DFT results

Task: estimate the r2SCAN with HSE06 band edges result for Cu-site Co (CoCu) in AlInCu$_2$S$_4$ (space group I$\bar{4}$) (Wyckoff position 2a (0, 0, 0)) (remark: further charges may be stable).
Answer: emission width at 300 K (hole capture at charge 0) 0.25 eV

Q: What does r2SCAN with HSE06 band edges give for an Al substitutional on Hf in hexagonal SrHfSi3O9 (space group #188) (remark: further charges may be stable)?
A: The emission width at 300 K (electron capture at charge 0) is 0.84 eV.

Task: estimate the r2SCAN with HSE06 band edges result for a Sc-on-Na antisite in elpasolite ScNaCs2F6.
Answer: emission width at 300 K (hole capture at charge +1) 0.78 eV

Q: What does r2SCAN with HSE06 band edges give for Hf-site Nb (NbHf) in Zr$_3$HfO$_8$ (space group I$\bar{4}$2m)?
A: The emission width at 300 K (hole capture at charge 0) is 0.63 eV.

Task: estimate the r2SCAN with HSE06 band edges result for an O vacancy (VO) in Pt$_2$PdMgO$_6$ (space group Cmmm) (8p position with fractional coordinates 0.21, 0.37, 0) (remark: further charges may be stable).
Answer: emission width at 300 K (hole capture at charge -1) 0.26 eV

Task: estimate the r2SCAN+rVV10 with HSE06 band edges result for S-site N (NS) in Ga$_2$MgSe$_2$S$_2$ (space group R$\bar{3}$m) (remark: further charges may be stable).
Answer: emission width at 300 K (electron capture at charge 0) 0.45 eV

Q: What does r2SCAN with HSE06 band edges give for O-site F (FO) in ordered inverse spinel zinc orthotitanate (on the 8d position, fractional coordinates 0.02, 0.26, 0.25) (remark: further charges may be stable)?
A: The emission width at 300 K (hole capture at charge 0) is 0.60 eV.

Task: estimate the r2SCAN with HSE06 band edges result for the N self-interstitial (N$_{i}$) in Ba$_2$Si$_5$N$_8$ (space group Pmn2$_1$).
Answer: emission width at 300 K (hole capture at charge -1) 0.68 eV

Q: What does r2SCAN with HSE06 band edges give for a Ca vacancy (VCa) in calcium scandate (CaSc$_2$O$_4$) (space group Fd$\bar{3}$m)?
A: The emission width at 300 K (electron capture at charge -1) is 0.70 eV.

Task: estimate the DD-RSH-CAM result for Sr-site Li (LiSr) in Ga$_4$Sr$_3$O$_9$ (space group P$\bar{1}$) (2i site at (0.06, 0.05, 0.19)).
Answer: emission width at 300 K (electron capture at charge 0) 0.71 eV

Task: estimate the r2SCAN with HSE06 band edges result for the Ti self-interstitial (Ti$_{i}$) in MgTi$_2$O$_{10}$P$_2$ (space group P2$_1$/c) (remark: further charges may be stable).
Answer: emission width at 300 K (electron capture at charge +3) 0.58 eV

Task: estimate the r2SCAN with HSE06 band edges result for Sn-site Al (AlSn) in tin(IV) sulfide (SnS$_2$) (space group Fd$\bar{3}$m).
Answer: emission width at 300 K (electron capture at charge 0) 0.47 eV

Task: estimate the r2SCAN with HSE06 band edges result for antisite Zn on the S sublattice (ZnS) in Be$_2$ZnS$_3$ (space group Fdd2) (16b position, fractional coordinates 0.02, 0.08, 0.62).
Answer: emission width at 300 K (electron capture at charge +2) 0.48 eV

Task: estimate the r2SCAN with HSE06 band edges result for Se-site F (FSe) in Zn$_7$CdSe$_8$ (space group F$\bar{4}$3m) (atomic position 16e: 0.87, 0.87, 0.87).
Answer: emission width at 300 K (hole capture at charge -1) 0.39 eV

Q: What does r2SCAN with HSE06 band edges give for an O vacancy (VO) in SrSc$_2$Se$_4$O$_{12}$ (space group P$\bar{1}$) (2i site at (0.15, 0.65, 0.9)) (remark: further charges may be stable)?
A: The emission width at 300 K (electron capture at charge +1) is 0.68 eV.

Task: estimate the HSE06 result for the S self-interstitial (S$_{i}$) in Zn$_4$SeS$_3$ (space group P$\bar{4}$3m).
Answer: emission width at 300 K (electron capture at charge +1) 0.40 eV

Q: What does r2SCAN+rVV10 with HSE06 band edges give for Si on Mg's site in Ag2MgSiTe4 (space group I-42m) (remark: further charges may be stable)?
A: The emission width at 300 K (electron capture at charge +1) is 0.34 eV.

Q: What does r2SCAN with HSE06 band edges give for O-site N (NO) in cubic pyrochlore yttrium pyrogermanate (Wyck. 48f, x/a = 0.42, y/b = 0.12, z/c = 0.12) (remark: further charges may be stable)?
A: The emission width at 300 K (electron capture at charge 0) is 0.70 eV.

Task: estimate the r2SCAN with HSE06 band edges result for O-site C (CO) in Au$_2$CaO$_4$ (space group I4$_1$/a).
Answer: emission width at 300 K (hole capture at charge -1) 0.36 eV

Task: estimate the r2SCAN with HSE06 band edges result for interstitial La in La3AlO6 (space group Cmc21).
Answer: emission width at 300 K (hole capture at charge +2) 0.58 eV

Q: What does r2SCAN with HSE06 band edges give for the H interstitial (H$_{i}$) in TaRhSr$_2$O$_6$ (space group I4/m)?
A: The emission width at 300 K (hole capture at charge 0) is 0.62 eV.

Q: What does r2SCAN with HSE06 band edges give for F-site S (SF) in burpalite (ZrCaNa$_2$Si$_2$O$_7$F$_2$) (atomic position 4e: 0.37, 0.13, 0.99) (remark: further charges may be stable)?
A: The emission width at 300 K (electron capture at charge 0) is 0.71 eV.

Q: What does HSE06 give for F-site O (OF) in beta-yttrium trifluoride (Wyckoff position 4c at (0.48, 0.25, 0.91))?
A: The emission width at 300 K (electron capture at charge 0) is 0.85 eV.

Q: What does r2SCAN with HSE06 band edges give for Ge-site Al (AlGe) in tetragonal erbium pyrogermanate (remark: further charges may be stable)?
A: The emission width at 300 K (electron capture at charge 0) is 0.72 eV.